Calculated properties

Zr3NbBi [C2/m] was studied in r²SCAN (remark: metallic, and in good metals electrons carry most of the heat), where its bulk over shear modulus equals 2.21, its longitudinal sound speed equals 4.40 km/s, its transverse sound speed equals 2.34 km/s, its mean sound speed equals 2.61 km/s, its Debye temperature equals 274 K and its minimum lattice thermal conductivity equals 0.63 W/(m K).

A 2D sheet of orthorhombic silicon diarsenide [#55] (1 layer) was studied in HSE06+D3, where its cleavage energy equals 0.24 J/m².